First-principles data

Q: What does r2SCAN+U+rVV10 give for CsFeCl4 (space group Pnma)?
A: The occupation n_5p per Cs atom is 6.0, the barycentre of the filled part of the Cs 5p band referenced to the valence band edge Ev is -5.81 eV, the occupation n_3d per Fe atom is 5.8, the barycentre of the filled part of the Fe 3d band referenced to the valence band edge Ev is -5.09 eV, the occupation n_3p per Cl atom is 5.6 and the barycentre of the filled part of the Cl 3p band referenced to the valence band edge Ev is -1.30 eV.

Task: estimate the r2SCAN result for La2Y3Sn2 (space group C2/m).
Answer: occupation n_5d per La atom 2.1, lanthanum 5d band centre (filled states only, Fermi level at zero) -1.24 eV, occupation n_4f per La atom 0.1, lanthanum 4f band centre (filled states only, Fermi level at zero) -0.97 eV, occupation n_4d per Y atom 1.9 and yttrium 4d band centre (filled states only, Fermi level at zero) -1.32 eV